Computed values

Within PBEsol, Sc2SbO2 (I4/mmm) is found to have a volume of the conventional unit cell of 161.3 Å³ and a number of atoms in the cell of 10.
Within MACE-MPA-0+D3(BJ) (machine-learned potential), HfSeS (P3m1) is found to have a unit cell volume of 136.5 Å³ and a number of formula units Z of 2.
K2TeCl3Br3 (R3m) was studied in PBE, where its conventional cell volume (hexagonal axes) equals 904.7 Å³ and its number of atoms in the cell equals 27.
Within r2SCAN-L, Al5P2As2Sb (R3m) is found to have a volume of the conventional unit cell (hexagonal axes) of 688.8 Å³, a number of formula units Z of 3 and a volume per atom of 22.96 Å³.
BN (P-6m2) was studied in GFN1-xTB (tight binding), where its conventional cell volume equals 37.04 Å³ and its number of formula units Z equals 2.
Mn8Co4Si3Ge (P-43m) was studied in PBEsol, where its cell volume equals 173.1 Å³ and its number of atoms in the cell equals 16.
NiPTe (P3m1) was studied in r2SCAN+rVV10, where its volume of the unit cell (Z = 1) equals 54.45 Å³ and its volume per atom equals 18.15 Å³.
YGaS2 (R3m) was studied in r²SCAN, where its conventional cell volume (hexagonal axes, Z = 3) equals 295.2 Å³.